DFT results

1. YMnRuC2 [I-4m2]: r2SCAN+SOC magnetic anisotropy constant K 1.52 MJ/m³, E_MCA 0.61 meV per magnetic atom, magnetocrystalline anisotropy field μ₀H_A 8.9 T, magnetic hardness parameter κ 3.22, theoretical maximum energy product 37 kJ/m³, μ₀M_spin 0.43 T
2. Hf2ZrAl3 [Cmmm]: rev-vdW-DF2 density of states within about 0.2 eV of the Fermi energy 0.721 states/eV per atom